Computed values

Cu2MgSiS4(010) on TiO2(100) [P42/mnm] / r2SCAN+rVV10 / work of separation 0.22 J m-2 / shortest interatomic distance across the interface 2.09 Å / interface dipole barrier -0.17 eV